DFT results

Mn₃CuAl₄ (space group Pmmm)
functional: r2SCAN
unit cell volume: 108.1 Å³
number of atoms in the cell: 8
volume per atom: 13.51 Å³

NaAlS₂ (space group C2/c)
functional: PET-OMat-S (machine-learned potential)
unit cell volume (Z = 4): 369.8 Å³

rubidium hexafluorotantalate (space group Fm3̄m)
functional: TM
unit cell volume: 826.4 Å³
number of atoms in the cell: 32

ordered In₀.₂₅Ga₀.₇₅Se (space group P3m1)
functional: PET-MAD-S 1.6+D3(BJ) (machine-learned potential)
unit cell volume (16 atoms): 408.1 Å³

ZrSnTe (space group P4/nmm)
functional: r²SCAN+rVV10
unit cell volume (6 atoms): 145.5 Å³
volume per atom: 24.25 Å³

Nb2W (space group I4/mmm)
functional: LDA
unit cell volume: 98.79 Å³
number of atoms in the cell: 6
volume per atom: 16.46 Å³

TiGeO4 (space group F-43m)
functional: rSCAN
unit cell volume: 545.3 Å³
number of formula units Z: 4

Sn₇Si₅ (space group P3m1)
functional: GFN1-xTB (tight binding)
unit cell volume (12 atoms): 338.0 Å³

Hg3Zn3STe5 (space group P3m1)
functional: Stillinger-Weber (force field)
unit cell volume: 349.8 Å³
number of atoms in the cell: 12

CrNiPt₆ (space group P4/mmm)
functional: r2SCAN
unit cell volume (Z = 1): 116.4 Å³

NbW₂Ni₃B₃ (space group Amm2)
functional: PBE
unit cell volume (Z = 2): 192.4 Å³
volume per atom: 10.69 Å³

indium(III) nitride (space group F4̄3m)
functional: MS2
unit cell volume (Z = 4): 124.3 Å³

CsNbB₂O₆ (space group Pmn2₁)
functional: r2SCAN
unit cell volume: 295.8 Å³
number of formula units Z: 2
volume per atom: 14.79 Å³

Mg2CdZnTe4 (space group C2)
functional: PBEsol+D3
unit cell volume (32 atoms): 997.6 Å³

Ta₂NbIr (space group Ama2)
functional: PET-OMAD-S (machine-learned potential)
unit cell volume: 267.6 Å³
number of atoms in the cell: 16

tetragonal dimanganese antimonide (space group P4/nmm)
functional: rev-vdW-DF2
unit cell volume (6 atoms): 96.18 Å³
volume per atom: 16.03 Å³

WC-type molybdenum monocarbide
functional: PBEsol
unit cell volume (2 atoms): 20.31 Å³
volume per atom: 10.16 Å³

HgTa₂O₆ (space group Pbcn)
functional: r2SCAN
unit cell volume (36 atoms): 467.6 Å³

2H-aluminum nitride
functional: PET-MAD-S 1.6 (machine-learned potential)
unit cell volume (Z = 2): 41.63 Å³

B11 TiCu
functional: r2SCAN
unit cell volume (4 atoms): 56.64 Å³

Ho2Al3Si2 (space group C2/m)
functional: r2SCAN
unit cell volume (Z = 2): 261.4 Å³

CdPb₄S₅ (space group I4/mmm)
functional: r2SCAN
unit cell volume: 514.8 Å³
number of formula units Z: 2

Hf₈Mo₃WPb₄ (space group I4/mmm)
functional: PET-OMat-S (machine-learned potential)
remark: doubtful: it relaxed to a cell whose proportions differ from the given one's by over 8%
unit cell volume: 674.0 Å³
number of atoms in the cell: 32

tantalum metal (space group Im3̄m)
functional: PBE
unit cell volume (2 atoms): 36.57 Å³

BiNb₃O₁₀ (space group P1̄)
functional: r²SCANh
unit cell volume: 343.0 Å³
number of atoms in the cell: 28

CoReO4I (space group R3m)
functional: r2SCAN
unit cell volume (hexagonal axes, 21 atoms): 488.7 Å³
volume per atom: 23.27 Å³

DyFe₂Si₂ (space group I4/mmm)
functional: PBEsol
unit cell volume (10 atoms): 143.4 Å³

Rb₃LaBi₂ (space group Ibam)
functional: r²SCAN+rVV10
unit cell volume: 1202 Å³
number of atoms in the cell: 24

Ti₄PAsBi₂ (space group P2/m)
functional: rev-vdW-DF2
unit cell volume (8 atoms): 159.8 Å³

LaAuS (space group Cmce)
functional: r²SCAN+rVV10
unit cell volume: 554.4 Å³
number of formula units Z: 8

Ga₆GeAs₄Te₅ (space group Imm2)
functional: r2SCAN
unit cell volume (32 atoms): 869.8 Å³

Hg7S6Se (space group R3m)
functional: SevenNet-l3i5 (machine-learned potential)
unit cell volume (hexagonal axes): 1159 Å³
number of atoms in the cell: 42